First-principles data

[PBE] Ni2Zn2PAs (P4mm, tetragonal): volume of the conventional unit cell = 82.39 Å³, number of formula units Z = 1
[r2SCAN] Sc4AgAl3 (I4/mmm, tetragonal): volume of the conventional unit cell = 313.8 Å³, number of atoms in the cell = 16
[r2SCAN] PtZn2Al (Pmmn): volume of the conventional unit cell = 113.8 Å³, number of formula units Z = 2, volume per atom = 14.22 Å³
[r2SCAN] MnCoAl5 (P4/mmm, tetragonal): volume of the conventional unit cell = 103.1 Å³, number of atoms in the cell = 7
[PBEsol] Si3CGe2 (P3m1, trigonal): volume of the conventional unit cell (6 atoms) = 104.8 Å³, volume per atom = 17.46 Å³
[LDA] AlGa4N3O3 (Pmm2, orthorhombic): volume of the conventional unit cell (11 atoms) = 129.8 Å³, volume per atom = 11.80 Å³
[r2SCAN] BaNd2ZnO5 (I4/mcm, tetragonal): volume of the conventional unit cell = 530.3 Å³, number of formula units Z = 4
[r2SCAN] TiNiAs (P63mc, hexagonal): volume of the conventional unit cell (Z = 2) = 83.70 Å³, volume per atom = 13.95 Å³
[PET-OMat-S (machine-learned potential)] VCo6Ge6 (P6/mmm, hexagonal): volume of the conventional unit cell = 167.7 Å³, number of formula units Z = 1
[PET-OMat-S (machine-learned potential)] Nb3W3Co6Cu (Cm, monoclinic): volume of the conventional unit cell = 347.8 Å³, number of atoms in the cell = 26
[rVV10] SbAsS2F2 (Pmn21): volume of the conventional unit cell = 218.7 Å³, number of atoms in the cell = 12, volume per atom = 18.23 Å³
[PET-MAD-S 1.6 (machine-learned potential)] In2Ge (Fm-3m): volume of the conventional unit cell (12 atoms) = 318.1 Å³